DFT results

| Compound | Symmetry | Theory | Result | observed |
|---|---|---|---|---|
| Eu2PO3N | P2_1/m | r²SCAN+rVV10 | mass density 6.85 g cm⁻³; decomposition energy (negative if stable) 85 meV per atom; cohesive energy of the solid 5.67 eV atom⁻¹ | - |
| CuBr2 | C2/m | r²SCAN+rVV10 | mass density 4.95 g cm⁻³; decomposition energy (negative if stable) -91 meV per atom; cohesive energy of the solid 2.79 eV atom⁻¹ | density 4.71 g/cm³ (293 K), cohesive energy 2.27 eV per atom (heats of formation) |
| Fe2HfSi | Fm-3m | r2SCAN | mass density 10.54 g cm⁻³; cohesive energy of the solid 5.41 eV atom⁻¹ | - |
| Rb2TlInF6 | I4/m | r²SCAN+rVV10 | mass density 5.23 g cm⁻³; decomposition energy (negative if stable) 6 meV per atom; cohesive energy of the solid 3.97 eV atom⁻¹ | - |
| RhInSn | F-43m | r2SCAN | mass density 8.86 g cm⁻³; cohesive energy of the solid 4.11 eV atom⁻¹; DOS at the Fermi level 0.47 per eV per atom | - |
| Ca2FeNbO6 | P2_1/c | PBE | mass density 4.52 g cm⁻³; decomposition energy (negative if stable) 15 meV per atom; cohesive energy of the solid 5.98 eV atom⁻¹ | - |
| CdIn4Sb4S | R3m | r²SCAN+rVV10 | mass density 5.51 g cm⁻³; decomposition energy (negative if stable) 36 meV per atom; cohesive energy of the solid 2.90 eV atom⁻¹; DOS at the Fermi level 0.00 per eV per atom | - |
| BiZrF7 | Cmcm | r2SCAN | mass density 4.26 g cm⁻³; decomposition energy (negative if stable) 70 meV per atom; cohesive energy of the solid 4.91 eV atom⁻¹ | - |
| KBe2F5 | P321 | PBE | mass density 2.17 g cm⁻³; decomposition energy (negative if stable) 0 meV per atom; cohesive energy of the solid 4.95 eV atom⁻¹ | - |
| NaCaScO3 | C2/m | r2SCAN | mass density 3.56 g cm⁻³; decomposition energy (negative if stable) 26 meV per atom; cohesive energy of the solid 5.74 eV atom⁻¹ | - |
| Eu2SiN3 | Cmce | r²SCAN+rVV10 | mass density 7.51 g cm⁻³; decomposition energy (negative if stable) -148 meV per atom; cohesive energy of the solid 5.51 eV atom⁻¹; DOS at the Fermi level 0.92 per eV per atom | - |
| Li7Co3O10 | C2/m | r²SCAN+U | mass density 3.99 g cm⁻³; decomposition energy (negative if stable) 49 meV per atom; DOS at the Fermi level 0.19 per eV per atom | - |
| UScB4 | P6/mmm | r2SCAN | mass density 8.52 g cm⁻³; decomposition energy (negative if stable) 2 meV per atom; cohesive energy of the solid 6.46 eV atom⁻¹; DOS at the Fermi level 0.48 per eV per atom | - |
| NaLiO | Cmce | r²SCAN+U | mass density 2.17 g cm⁻³; decomposition energy (negative if stable) 109 meV per atom | - |
| Cs2CaF4 | I4/mmm | r2SCAN | mass density 4.23 g cm⁻³; decomposition energy (negative if stable) -2 meV per atom; cohesive energy of the solid 4.49 eV atom⁻¹ | - |
| ZrHg3GeTe | P4/nmm | r2SCAN | mass density 9.72 g cm⁻³; cohesive energy of the solid 2.65 eV atom⁻¹; DOS at the Fermi level 0.19 per eV per atom | - |